[r2SCAN+rVV10] triclinic C10H16N2O7 (space group No. 1): number of 2p electrons per carbon atom in filled states = 2.5, centre of gravity of the occupied C 2p states with respect to the top of the valence band = -5.44 eV, number of 1s electrons per hydrogen atom in filled states = 0.5, centre of gravity of the occupied H 1s states with respect to the top of the valence band = -6.39 eV, number of 2p electrons per oxygen atom in filled states = 4.7, centre of gravity of the occupied O 2p states with respect to the top of the valence band = -3.87 eV
[r²SCAN] hexagonal Nd1 Ni1 P1 (space group No. 194): number of 5d electrons per neodymium atom in filled states = 2.2, centre of gravity of the occupied Nd 5d states with respect to the Fermi energy = -2.77 eV, number of 3d electrons per nickel atom in filled states = 8.9, centre of gravity of the occupied Ni 3d states with respect to the Fermi energy = -1.92 eV, number of 3p electrons per phosphorus atom in filled states = 3.9, centre of gravity of the occupied P 3p states with respect to the Fermi energy = -3.66 eV
[r²SCAN] monoclinic Ba3 C5 F2 La2 O15 (space group No. 12): number of 2p electrons per carbon atom in filled states = 1.4, centre of gravity of the occupied C 2p states with respect to the top of the valence band = -6.16 eV, number of 2p electrons per oxygen atom in filled states = 4.8, centre of gravity of the occupied O 2p states with respect to the top of the valence band = -3.35 eV, number of 2p electrons per fluorine atom in filled states = 5.7, centre of gravity of the occupied F 2p states with respect to the top of the valence band = -3.15 eV
[r²SCAN] MnCoAlB2 (space group Amm2): number of 2p electrons per boron atom in filled states = 2.7, centre of gravity of the occupied B 2p states with respect to the Fermi energy = -5.85 eV
[r²SCAN] Sc3Ti4 (space group P63/m): number of 3d electrons per scandium atom in filled states = 1.9, centre of gravity of the occupied Sc 3d states with respect to the Fermi energy = -1.00 eV, number of 3d electrons per titanium atom in filled states = 2.9, centre of gravity of the occupied Ti 3d states with respect to the Fermi energy = -1.05 eV
[r²SCAN] K2CmF6 (space group Immm): number of 2p electrons per fluorine atom in filled states = 5.6, centre of gravity of the occupied F 2p states with respect to the top of the valence band = -2.10 eV
[r²SCAN] tetragonal Co1 Ir3 La2 Si4 (space group No. 115): number of 5d electrons per lanthanum atom in filled states = 2.2, centre of gravity of the occupied La 5d states with respect to the Fermi energy = -3.03 eV, number of 4f electrons per lanthanum atom in filled states = 0.2, centre of gravity of the occupied La 4f states with respect to the Fermi energy = -2.09 eV, number of 3d electrons per cobalt atom in filled states = 7.9, centre of gravity of the occupied Co 3d states with respect to the Fermi energy = -1.80 eV
[r2SCAN+rVV10] Ag2ZnSnTe4 (space group I-42m): number of 4d electrons per silver atom in filled states = 9.9, centre of gravity of the occupied Ag 4d states with respect to the Fermi energy = -4.14 eV, number of 3d electrons per zinc atom in filled states = 10, centre of gravity of the occupied Zn 3d states with respect to the Fermi energy = -7.39 eV, number of 5s electrons per tin atom in filled states = 1.4, centre of gravity of the occupied Sn 5s states with respect to the Fermi energy = -8.40 eV
[r²SCAN] tetragonal As1 B2 V5 (space group No. 140): number of 3d electrons per vanadium atom in filled states = 4.0, centre of gravity of the occupied V 3d states with respect to the Fermi energy = -2.20 eV, number of 2p electrons per boron atom in filled states = 2.7, centre of gravity of the occupied B 2p states with respect to the Fermi energy = -3.82 eV, number of 4s electrons per arsenic atom in filled states = 1.5, centre of gravity of the occupied As 4s states with respect to the Fermi energy = -12.97 eV
[r²SCAN] VPd9Bi2 (space group P4/mmm): number of 3d electrons per vanadium atom in filled states = 3.6, centre of gravity of the occupied V 3d states with respect to the Fermi energy = -1.89 eV, number of 4d electrons per palladium atom in filled states = 9.3, centre of gravity of the occupied Pd 4d states with respect to the Fermi energy = -2.97 eV, number of 6s electrons per bismuth atom in filled states = 1.7, centre of gravity of the occupied Bi 6s states with respect to the Fermi energy = -11.47 eV
[r2SCAN+rVV10] monoclinic H1 P1 Rb2 Zn1 (space group No. 11): number of 1s electrons per hydrogen atom in filled states = 1.6, centre of gravity of the occupied H 1s states with respect to the top of the valence band = -3.37 eV
[r²SCAN] trigonal Cu1 Ir1 Zn1 (space group No. 156): number of 5d electrons per iridium atom in filled states = 8.2, centre of gravity of the occupied Ir 5d states with respect to the Fermi energy = -3.15 eV, number of 3d electrons per copper atom in filled states = 9.8, centre of gravity of the occupied Cu 3d states with respect to the Fermi energy = -3.07 eV, number of 3d electrons per zinc atom in filled states = 10, centre of gravity of the occupied Zn 3d states with respect to the Fermi energy = -7.79 eV
[r2SCAN+U+rVV10] trigonal Br6 Cs1 Ni1 Rh1 (space group No. 149): number of 5p electrons per cesium atom in filled states = 6.0, centre of gravity of the occupied Cs 5p states with respect to the top of the valence band = -7.50 eV, number of 3d electrons per nickel atom in filled states = 8.3, centre of gravity of the occupied Ni 3d states with respect to the top of the valence band = -3.59 eV, number of 4d electrons per rhodium atom in filled states = 7.8, centre of gravity of the occupied Rh 4d states with respect to the top of the valence band = -1.89 eV
[r2SCAN+rVV10] tetragonal Au1 Br1 Cs1 I2 (space group No. 139): number of 4p electrons per bromine atom in filled states = 5.5, centre of gravity of the occupied Br 4p states with respect to the top of the valence band = -2.25 eV
[r2SCAN+rVV10] monoclinic Cl8 Hg2 K2 Pt1 (space group No. 12): number of 3p electrons per potassium atom in filled states = 6.0, centre of gravity of the occupied K 3p states with respect to the top of the valence band = -12.53 eV, number of 5d electrons per mercury atom in filled states = 9.9, centre of gravity of the occupied Hg 5d states with respect to the top of the valence band = -6.46 eV, number of 5d electrons per platinum atom in filled states = 8.6, centre of gravity of the occupied Pt 5d states with respect to the top of the valence band = -1.41 eV
[r²SCAN] monoclinic Fe1 Pa2 S6 (space group No. 14): number of 3d electrons per iron atom in filled states = 6.3, centre of gravity of the occupied Fe 3d states with respect to the top of the valence band = -3.48 eV, number of 6d electrons per protactinium atom in filled states = 2.7, number of 5f electrons per protactinium atom in filled states = 1.7, centre of gravity of the occupied Pa 5f states with respect to the top of the valence band = -2.03 eV, number of 3p electrons per sulfur atom in filled states = 4.4
[r2SCAN+U] CaAc2NpO6 (space group P21/c): number of 5f electrons per neptunium atom in filled states = 3.8, centre of gravity of the occupied Np 5f states with respect to the top of the valence band = -0.83 eV, number of 2p electrons per oxygen atom in filled states = 4.8, centre of gravity of the occupied O 2p states with respect to the top of the valence band = -3.02 eV
[r²SCAN] UMn2Ge2 (space group I4/mmm): number of 4s electrons per germanium atom in filled states = 1.3, centre of gravity of the occupied Ge 4s states with respect to the Fermi energy = -9.18 eV, number of 4p electrons per germanium atom in filled states = 3.1, centre of gravity of the occupied Ge 4p states with respect to the Fermi energy = -3.17 eV
[r²SCAN] trigonal Ag1 Nb1 O6 U1 (space group No. 163): number of 4d electrons per silver atom in filled states = 9.9, centre of gravity of the occupied Ag 4d states with respect to the top of the valence band = -1.18 eV, number of 6d electrons per uranium atom in filled states = 1.6, centre of gravity of the occupied U 6d states with respect to the top of the valence band = -4.42 eV, number of 5f electrons per uranium atom in filled states = 2.5, centre of gravity of the occupied U 5f states with respect to the top of the valence band = -2.72 eV
[r²SCAN] tetragonal Nb1 Ni15 Si4 (space group No. 123): number of 4d electrons per niobium atom in filled states = 4.4, centre of gravity of the occupied Nb 4d states with respect to the Fermi energy = -3.98 eV, number of 3d electrons per nickel atom in filled states = 8.9, centre of gravity of the occupied Ni 3d states with respect to the Fermi energy = -2.37 eV, number of 3p electrons per silicon atom in filled states = 3.0, centre of gravity of the occupied Si 3p states with respect to the Fermi energy = -5.22 eV
[r2SCAN+rVV10] Sr2SiSe4 (space group P21/m): number of 3p electrons per silicon atom in filled states = 2.3, number of 4p electrons per selenium atom in filled states = 5.0, centre of gravity of the occupied Se 4p states with respect to the top of the valence band = -1.98 eV
[r²SCAN] orthorhombic Co1 In2 La1 (space group No. 63): number of 5s electrons per indium atom in filled states = 1.0, centre of gravity of the occupied In 5s states with respect to the Fermi energy = -6.25 eV, number of 5p electrons per indium atom in filled states = 2.1, centre of gravity of the occupied In 5p states with respect to the Fermi energy = -2.97 eV
[r²SCAN] monoclinic Mg1 O8 Pb1 S2 (space group No. 12): number of 2p electrons per oxygen atom in filled states = 4.9, centre of gravity of the occupied O 2p states with respect to the top of the valence band = -2.83 eV
[r2SCAN+U] nickelpicromerite (K2Ni(SO4)2·6H2O): number of 3p electrons per sulfur atom in filled states = 1.2, centre of gravity of the occupied S 3p states with respect to the top of the valence band = -5.87 eV, number of 2p electrons per oxygen atom in filled states = 5.0, centre of gravity of the occupied O 2p states with respect to the top of the valence band = -3.27 eV